Task: estimate the r2SCAN meta-GGA result for Cu2Ag5 (No. 12).
Answer: average distance from the Cu site to its 12 nearest neighbors 2.788 Å